DFT results

| formula | symmetry | theory | plasma energy ħω_p [eV] | r.m.s. Fermi speed [×10⁵ m/s] | ρλ [×10⁻¹⁶ Ω m²] | lowest Drude plasma frequency [eV] | maximum plasma frequency [eV] | product of bulk resistivity and mean free path (ρ_0λ) along the optimal axis [×10⁻¹⁶ Ω m²] |
|---|---|---|---|---|---|---|---|---|
| intermetallic Ba2Pd | R3m, No. 160 | r2SCAN+rVV10 | 2.11 | 4.22 | 47.8 | 2.10 | 2.12 | 45.1 |